monoclinic Ni(CH3O2N2)2·2H2O (C2/c); r²SCAN+U+rVV10; occupation n_2p per N atom: 3.8; mean energy of the filled nitrogen 2p states measured from the valence band edge: -5.40 eV; occupation n_1s per H atom: 0.4; mean energy of the filled hydrogen 1s states measured from the valence band edge: -7.46 eV
monoclinic LaCuSe2 (P21/c), Cu vacancy; r²SCAN with HSE06 band edges; transition level ε(0/-) measured from the VBM: 0.02 eV; transition level ε(0/-) measured down from the CBM: 1.71 eV
monoclinic MnBSi (P21/m); HISS; mean atomic volume: 9.6 Å³/atom
monoclinic InIrCl6 (C2); r²SCAN+rVV10; mean atomic volume: 24.3 Å³/atom
monoclinic BaSe2 (C2/c), 300 K; r²SCAN+rVV10; lattice contribution to the thermal conductivity along a within one grain of size 100 nm: 1.2 W/m·K; κL along b in a single 100 nm grain: 1.3 W/m·K; lattice thermal conductivity κL of an individual 100 nm crystallite along the c axis: 1.5 W/m·K
hexagonal AuSc4N3 (P63/mmc); r2SCAN; formation enthalpy: -1.77 eV atom⁻¹
orthorhombic Au2AgSb (Pmc21); r2SCAN; occupation n_5p per Sb atom: 3.5; antimony 5p band centre (filled states only, Fermi level at zero): -3.80 eV
NiAs-type CrTe; RPA@PBEsol (remark: doubtful: it includes the strain energy of another functional's geometry); formation enthalpy: -0.13 eV atom⁻¹
orthorhombic Ge2N2O (Cmc21), +1.6% isotropic strain within the (001) plane; r2SCAN; total energy per atom referenced to zero strain: 4.778 meV per atom; ⟨σ∥⟩ (tension positive): 3.481 GPa
orthorhombic InSn2S4 (Cmmm), 119Sn Mössbauer spectrum; r2SCAN; isomer shift at Sn nuclei (CaSnO3 or SnO2 standard): 3.17 mm/s; nuclear quadrupole splitting of Sn: 0.40 mm/s; Vzz at the Sn nucleus: -4.87 ×10²¹ V/m²; EFG asymmetry (Sn): 0.07
triclinic Yb3AuO6 (P-1); HSE06; calculated Eg: 3.54 eV
tetragonal SrTi2Ir2 (I4/mmm), 193Ir Mössbauer spectrum; r2SCAN; Ir isomer shift δ (vs. Ir metal): 2.90 mm/s
Ti2GeN (P63/mmc), neutral N vacancy; r2SCAN; change in net magnetic moment per vacancy: 0.00 μ_B
tetragonal Cu2CrSiS4 (I-42m); r2SCAN; bandgap pressure coefficient αP: -3.5 meV/GPa; calculated bandgap volume deformation potential αV: 0.29 eV; calculated direct-gap volume deformation potential aV: 0.19 eV; normalized volume derivative of the magnetic moment, (V/M)(dM/dV): 0.22; bulk modulus B: 82.2 GPa
hexagonal CaIn2P2 (P63/mmc); r²SCAN with HSE06 band edges; p-type doping limit above the VBM: -1.15 eV; n-type pinning energy below the conduction band minimum: 0.00 eV
cubic Sc2O3 (Ia-3), O-site H; r²SCAN with HSE06 band edges; zero-phonon line for hole capture in charge state 0: 4.91 eV; average phonon energy ⟨ħω⟩ for hole trapping at a defect of charge 0: 66 meV; PL peak position for radiative hole capture by the 0 charge state: 4.17 eV
cubic Y3AlN (Pm-3m), -1.6% isotropic strain within the (111) plane; PBEsol; mean atomic volume: 20.6 Å³/atom
tetragonal NaAlS2 (I-42d); PET-OMAD-S (machine-learned potential); min. optical phonon freq. at Γ (imag. as negative): 91.94 cm^-1
Ba2LaAuO6 (Fm-3m), electrons; r²SCAN + SOC; Seebeck coefficient α for a doping density of 1e+18/cm³ at 900 K: -722 μV/K; Seebeck coefficient α for a doping density of 1e+19/cm³ at 900 K: -523 μV/K; Seebeck coefficient α for a doping density of 1e+20/cm³ at 900 K: -325 μV/K; Seebeck coefficient α for a doping density of 1e+21/cm³ at 900 K: -131 μV/K
monoclinic AlNSCl3 (P21/c); r²SCAN+rVV10; mean atomic volume: 23.5 Å³/atom
monoclinic Fe7Ni3 (C2/m); PBEsol; D(E) averaged from about 0.2 eV below to about 0.2 eV above EF: 1.235 states/eV per atom; near-EF spin polarization: -3.95 %; Voigt–Reuss–Hill shear modulus: 69.59 GPa; polycrystalline Young's modulus (Hill): 177.3 GPa; maximum site-projected spin moment: 2.308 μ_B; Poisson's ratio νH in the Hill approximation: 0.274
orthorhombic Sr3PbO4 (Amm2), +4.5% biaxial (100) strain at constant perpendicular cell length; HSE06; calculated Eg: 2.95 eV
tetragonal Rb2TiCl5F (I4mm); r²SCAN+rVV10 shifted to the HSE06 gap; RI (long-wavelength limit): 1.81; electronic dielectric constant: 3.26; 589 nm refractive index: 1.87; long-wavelength refractive-index anisotropy: 0.066; optical birefringence at 589 nm: 0.084; Abbe number Vd: 16
monoclinic Mg2Si5N8 (Cc); r2SCAN; average net Bader charge per Mg atom: 1.72 e; average net Bader charge per Si atom: 3.19 e; average net Bader charge per N atom: -2.43 e